Computed values

Formula	Space group	Functional	Elastic constant C11 [GPa]	Elastic constant C12 [GPa]	Elastic constant C13 [GPa]	Elastic constant C22 [GPa]	Elastic constant C23 [GPa]	Elastic constant C33 [GPa]
Zn3(AsO4)2·8H2O	C2/m	r²SCAN+rVV10	101	22.8	53.1	62.1	27.6	118